Calculated properties

Crystal	Space group	System	Method	Remark	Formation enthalpy [eV]
CaNiGe2	Cmcm	neutral Ni vacancy, Ni-rich	DFT-r2SCAN	-	1.2
ScRhNiZn	F$\bar{4}$3m	neutral Sc antisite on the Zn site, 32-atom cell, μ$_{i}$ = μ$_{i}$(pure element)	r²SCAN+rVV10	-	-0.2
La$_{8}$PTe$_{4}$S$_{3}$	R$\bar{3}$m	neutral Te vacancy, Wyckoff position 3b (0, 0, 0.5), in the Te-rich limit	r²SCAN+rVV10	-	4.4
Hf3Ru4Al	R-3m	neutral Ru vacancy (14-fold site), 32-atom cell, from the pure elements	PET-OMAD-S (machine-learned potential)	-	2.5
Sr$_{13}$Al$_{6}$Si$_{8}$O	C2/m	neutral Sr vacancy, Wyckoff 2a, (x, y, z) = (0, 0, 0), Sr-rich chemical potentials	DFT-r2SCAN	-	2.6
Mn$_{2}$PdAu$_{3}$	Cmmm	neutral Au antisite on the Pd site, 36-atom cell, μ$_{i}$ = μ$_{i}$(pure element)	PET-OMat-S (machine-learned potential)	-	0.5
InGaP$_{2}$	R$\bar{3}$m	neutral In antisite on the P site (next to 1 P), 32-atom cell, μ$_{i}$ = μ$_{i}$(pure element)	r²SCAN+D3(BJ)	doubtful	1.6
Ga$_{4}$ZrO$_{8}$	C2/m	neutral O vacancy, O-rich conditions	DFT-HSE06	-	4.3
HfSnPt$_{2}$Se$_{8}$	C2/m	neutral Hf antisite on the Pt site, 24-atom cell, μ$_{i}$ = μ$_{i}$(pure element)	rVV10	-	-1.8
Sc6Sb3AsSe2	C2/m	neutral Sc vacancy (site 2 of 2), 36-atom cell, from the pure elements	DFT-PBEsol	-	2.5
Y$_{3}$Sn$_{4}$	Cmcm	neutral Y vacancy, Y-rich chemical potential, lattice site 4c, frac. coords. [0, 0.06, 0.25]	DFT-r2SCAN	-	3.2
CaLaY$_{2}$Ru	P4/mmm	neutral Ca antisite on the La site, 30-atom cell, μ$_{i}$ = μ$_{i}$(pure element)	DFT-PBEsol	-	0.0
Ge$_{3}$Si$_{2}$	I$\bar{4}$m2	neutral Ge antisite on the Si site (site 1 of 2), Si-rich limit, 30-atom supercell	DFT-HSE06	doubtful: it includes the strain energy of another functional's geometry	0.0
Ba$_{2}$MgAl$_{2}$As$_{4}$	C2/m	neutral As vacancy (3-fold site), 36-atom cell, μ$_{i}$ = μ$_{i}$(pure element)	PBEsol+D3(BJ)	doubtful: it includes the strain energy of another functional's geometry	3.2
Ba$_{2}$Zn$_{4}$GaSi$_{3}$	P$\bar{4}$m2	neutral Ba vacancy, Ba-rich conditions	DFT-r2SCAN	-	3.7
MgZr$_{3}$Pd$_{12}$	P4/mmm	neutral Pd vacancy (site 1 of 5), 32-atom cell, μ$_{i}$ = μ$_{i}$(pure element)	r²SCAN+SOC	doubtful: it includes the strain energy of another functional's geometry	1.7
Pd$_{4}$GaAl$_{3}$	R3	neutral Al antisite on the Ga site, 32-atom cell, μ$_{i}$ = μ$_{i}$(pure element)	DFT-HSE06	doubtful: it includes the strain energy of another functional's geometry	-0.5
WRuIr$_{2}$O$_{8}$	Cmm2	neutral Ir vacancy (site 2 of 2), 24-atom cell, μ$_{i}$ = μ$_{i}$(pure element)	DFT-PBEsol	-	0.6
SnTaNbO6	Cm	neutral O vacancy (site 6 of 6), 27-atom cell, from the pure elements	DFT-PBEsol	-	5.0
Tl$_{2}$SeBr$_{6}$	I4/m	neutral Tl vacancy, 36-atom cell, μ$_{i}$ = μ$_{i}$(pure element)	AM05	doubtful: it includes the strain energy of another functional's geometry	2.5
Pt2Pd5Al	Pbam	neutral Al vacancy, 32-atom cell, from the pure elements	SCAN+rVV10	doubtful: it includes the strain energy of another functional's geometry	4.4
MgZnSe$_{2}$	I$\bar{4}$2d	neutral Zn vacancy, Zn-rich conditions	r²SCAN+rVV10	-	4.3
MnZn2WO6	R3	neutral F interstitial, 40-atom cell, from the pure elements	MS1	not the ground state; doubtful: it includes the strain energy of another functional's geometry	-1.1